Calculations on BiCuInSe<sub>4</sub> (C2/m) with r²SCAN+rVV10 yield a unit cell volume (112 atoms) of 2834 Å³ and a volume per atom of 25.30 Å³.
Calculations on LiLaPaN3 (Cmcm) with r2SCAN meta-GGA yield a unit cell volume (Z = 4) of 345.4 Å³ and a volume per atom of 14.39 Å³.
Calculations on CuZnO2 (R3m) with DFT (PBEsol) yield a unit cell volume (hexagonal axes, 24 atoms) of 275.0 Å³.
Calculations on CaP<sub>4</sub>Sr (C2) with HISS+SOC yield a unit cell volume of 273.4 Å³ and a number of formula units Z of 2.
Calculations on AuF<sub>2</sub> (Cmce) with optB88-vdW yield a unit cell volume (12 atoms) of 188.0 Å³.
With MACE-MPA-0 (machine-learned potential), we obtain for O<sub>2</sub>Ru (C2/m) a unit cell volume of 209.6 Å³ and a number of formula units Z of 6.
With DFT (PBEsol), we obtain for STeY<sub>2</sub> (P6<sub>3</sub>/mmc) a unit cell volume (8 atoms) of 191.2 Å³.
With rSCAN, we obtain for SnSi5 (P3m1) a conventional cell volume (6 atoms) of 133.9 Å³ and a volume per atom of 22.32 Å³.
Calculations on BiNa<sub>2</sub>NbO<sub>6</sub> (P2<sub>1</sub>/c) with HSE06 hybrid DFT yield a conventional cell volume (20 atoms) of 243.2 Å³.
With r²SCAN+rVV10, we obtain for Rb2MgSiS4 (C2) a cell volume V (16 atoms) of 447.7 Å³ and a volume per atom of 27.98 Å³.
With PET-MAD-S 1.6 (machine-learned potential), we obtain for Ge-III a cell volume V of 250.2 Å³, a number of atoms in the cell of 12 and a volume per atom of 20.85 Å³.
Calculations on CSiV<sub>2</sub> (P6<sub>3</sub>/mmc) with r2SCAN meta-GGA yield a volume of the conventional unit cell (8 atoms) of 89.36 Å³ and a volume per atom of 11.17 Å³.